DFT results

[PBEsol+DMFT] D019 WCo3: Sommerfeld parameter γ = 18.076 mJ/(mol K²)
[r2SCAN+rVV10] yttrium manganese iron chloride (Y2MnFeCl2) (space group P3m1, No. 156): E_hull = 88 meV/atom, cohesive energy per atom = 4.46 eV per atom, DOS(E_F) = 0.24 per eV per atom, γ_bare = 3.42 mJ/(mol K²), density = 4.45 g/cm3
[DFT-r2SCAN] CaMg3In4 intermetallic (space group P4/mmm, No. 123): E_hull = 53 meV/atom, cohesive energy per atom = 2.35 eV per atom, DOS(E_F) = 0.35 per eV per atom, γ_bare = 6.56 mJ/(mol K²), density = 4.96 g/cm3
[DFT-PBEsol] SrCa2As2 (space group P-3m1): lowest zone-center optical phonon frequency (negative if imaginary) = 96.79 1/cm, mean electronic dielectric constant ε_∞ = 7.497, mean linear thermal expansivity at room temperature = 13.43 10⁻⁶/K, Gruneisen gamma at room temperature = 1.146, C_p at room temperature = 121.15 J/(mol K), S_298.15 = 188.50 J/(mol K)
[r2SCAN, quasi-harmonic to first order, at constant pressure, with the electrons' part, if any] lutetium iridium germanide (Lu2IrGe2) (space group C2/m, No. 12): heat capacity at constant pressure at room temperature (r2SCAN) = 123.0 J/(mol K)
[r2SCAN+rVV10] barium palladium antimonide (BaPdSb2) (space group Cmcm, No. 63): E_hull = 0.0 meV/atom, cohesive energy per atom = 3.98 eV per atom, DOS(E_F) = 0.29 per eV per atom, γ_bare = 2.76 mJ/(mol K²), density = 7.23 g/cm3, formation energy E_f calculated with spin–orbit coupling (SOC) = -0.914 eV per atom
[PET-OMAD-S (machine-learned potential)] TiNb2Mo intermetallic (space group Fm-3m, No. 225): lowest zone-center optical phonon frequency (negative if imaginary) = 166.1 1/cm, mean linear thermal expansivity at room temperature = 7.944 10⁻⁶/K, Gruneisen gamma at room temperature = 1.589, C_p at room temperature = 95.64 J/(mol K), S_298.15 = 132.72 J/(mol K)
[PBEsol+DMFT] Pt10NiPd intermetallic (space group P2/m, No. 10): Sommerfeld parameter γ = 39.89 mJ/(mol K²)
[DFT-r2SCAN] Cl3 H1 Rb4 (space group Pm-3m, No. 221): mean linear thermal expansivity at room temperature = 36.37 10⁻⁶/K, Gruneisen gamma at room temperature = 1.542, C_p at room temperature = 199.20 J/(mol K), S_298.15 = 356.72 J/(mol K)
[PET-MAD, by thermodynamic integration] scandium rhenium oxide (Sc3ReO) (space group C2/m, No. 12): melting temperature from a universal interatomic potential = 1296 K, melting enthalpy ΔH_m from a foundation-model potential = 63.5 kJ/mol, volume change on fusion calculated with a universal interatomic potential = 8.6 %
[DFT-r2SCAN] MnCo5 (space group C2/m): E_hull = 2 meV/atom, cohesive energy per atom = 4.55 eV per atom, DOS(E_F) = 0.79 per eV per atom, γ_bare = 11.22 mJ/(mol K²), density = 8.51 g/cm3
[DFT-r2SCAN] TiFe6Al5 intermetallic (space group C2/m, No. 12): E_hull = 71 meV/atom, cohesive energy per atom = 4.44 eV per atom, DOS(E_F) = 0.54 per eV per atom, γ_bare = 15.1 mJ/(mol K²), density = 5.83 g/cm3
[DFT-r2SCAN] Yb5Pt3 (space group P63/mcm): E_hull = 3 meV/atom, cohesive energy per atom = 4.46 eV per atom, DOS(E_F) = 1.00 per eV per atom, γ_bare = 18.80 mJ/(mol K²), density = 12.78 g/cm3, formation energy E_f calculated with spin–orbit coupling (SOC) = -1.072 eV per atom
[r2SCAN, quasi-harmonic to first order, at constant pressure, with the electrons' part, if any] zinc-blende GeSi (space group F-43m, No. 216): heat capacity at constant pressure at room temperature (r2SCAN) = 43.0 J/(mol K)
[DFT-r2SCAN] Ca5 N2 S2 (space group C2/m, No. 12): vibrational entropy at 50 K = 13.5 J/(mol K), vibrational entropy at 100 K = 59.4 J/(mol K), vibrational entropy at 200 K = 157.5 J/(mol K), vibrational entropy at 298 K = 232.2 J/(mol K), vibrational entropy at 600 K = 378.9 J/(mol K), vibrational entropy at 1000 K = 491.4 J/(mol K)
[DFT-r2SCAN] GdGa2 intermetallic (space group P6/mmm, No. 191): E_hull = 0.0 meV/atom, cohesive energy per atom = 3.98 eV per atom, DOS(E_F) = 0.36 per eV per atom, γ_bare = 2.55 mJ/(mol K²), density = 7.72 g/cm3
[r2SCAN+rVV10] amorphous silicon yttrium oxynitride (Y/(Si+Y) = 0.22, N/(N+O) = 0.73) (remark: a learned potential made the glass): phonon contribution to the entropy at room temperature = 1.55 k_B per atom, zero-point vibrational energy = 100 meV/atom
[PBEsol+DMFT] Z-phase TaCrN (space group P4/nmm), (100) surface, 7.5 Å film: Sommerfeld parameter γ = 13.797 mJ/(mol K²)
[PBEsol+DMFT] Pt5NiCu4 intermetallic (space group P4/mmm, No. 123), (110) face, 3.8 Å film: Sommerfeld parameter γ = 46.75 mJ/(mol K²)
[r2SCAN, quasi-harmonic to first order, at constant pressure, with the electrons' part, if any] α-titanium (Ti): heat capacity at constant pressure at room temperature (r2SCAN) = 24.1 J/(mol K); vs experiment: heat capacity = 24.9 J/(mol K) (hcp, 293 K)
[PBEsol+DMFT] Sc2CoAg (space group P4/mmm), at 6 GPa: Sommerfeld parameter γ = 11.168 mJ/(mol K²)
[DFT-r2SCAN] barium zirconium vanadium sulfide (Ba2ZrVS6) (space group Fm-3m, No. 225): E_hull = 93 meV/atom, cohesive energy per atom = 5.03 eV per atom, DOS(E_F) = 0.28 per eV per atom, γ_bare = 6.5 mJ/(mol K²), density = 4.34 g/cm3
[DFT-r2SCAN] Sr2LaPtO6 (space group Fm-3m): E_hull = 118 meV/atom, cohesive energy per atom = 5.34 eV per atom, DOS(E_F) = 0.40 per eV per atom, γ_bare = 9.4 mJ/(mol K²), density = 6.58 g/cm3, formation energy E_f calculated with spin–orbit coupling (SOC) = -2.339 eV per atom
[PBEsol+DMFT] barium nickel tin antimonide (BaNi2SnSb) (space group P4/nmm, No. 129): Sommerfeld parameter γ = 10.100 mJ/(mol K²)
[PBEsol+DMFT] Fe4Zn3 intermetallic (space group I4/mmm, No. 139): Sommerfeld parameter γ = 82.46 mJ/(mol K²)
[DFT-r2SCAN] FePd4Cu3 intermetallic (space group P4/mmm, No. 123): E_hull = 0.0 meV/atom, cohesive energy per atom = 4.26 eV per atom, DOS(E_F) = 0.27 per eV per atom, γ_bare = 5.04 mJ/(mol K²), density = 10.44 g/cm3
[DFT-r2SCAN] Zr4NiAu intermetallic (space group P4/mcc, No. 124): E_hull = 58 meV/atom, cohesive energy per atom = 5.48 eV per atom, DOS(E_F) = 0.89 per eV per atom, γ_bare = 12.54 mJ/(mol K²), density = 8.67 g/cm3, formation energy E_f calculated with spin–orbit coupling (SOC) = -0.364 eV per atom
[r2SCAN, harmonic] scandium cobalt germanide (Sc3Co2Ge3) (space group Cmcm, No. 63): upper-to-lower edge frequency ratio of the lowest phonon band gap (r2SCAN, 1 if no gap) = 1, zero-point energy (r2SCAN) = 35.3 meV/atom, vibrational entropy S_vib at 298 K (r2SCAN) = 237.6 J/(mol K)
[DFT-r2SCAN] NiRhCuSn intermetallic (space group F-43m, No. 216): E_hull = 52 meV/atom, cohesive energy per atom = 4.51 eV per atom, DOS(E_F) = 0.60 per eV per atom, γ_bare = 5.72 mJ/(mol K²), density = 10.28 g/cm3, formation energy E_f calculated with spin–orbit coupling (SOC) = -0.197 eV per atom
[DFT-r2SCAN] bismuth copper ruthenium oxide (BiCu2RuO6) (space group C2/c, No. 15): E_hull = 119 meV/atom, cohesive energy per atom = 4.25 eV per atom, DOS(E_F) = 0.07 per eV per atom, γ_bare = 1.6 mJ/(mol K²), density = 6.96 g/cm3, formation energy E_f calculated with spin–orbit coupling (SOC) = -0.867 eV per atom
[DFT-r2SCAN] tantalum tungsten carbide (TaWC) (space group P3m1, No. 156): E_hull = 98 meV/atom, cohesive energy per atom = 8.21 eV per atom, DOS(E_F) = 0.32 per eV per atom, γ_bare = 2.28 mJ/(mol K²), density = 15.93 g/cm3, formation energy E_f calculated with spin–orbit coupling (SOC) = -0.354 eV per atom
[DFT-r2SCAN] B1 Se5 Y6 (space group C2/m, No. 12): E_hull = 0.0 meV/atom, cohesive energy per atom = 5.48 eV per atom, DOS(E_F) = 0.38 per eV per atom, γ_bare = 10.7 mJ/(mol K²), density = 5.55 g/cm3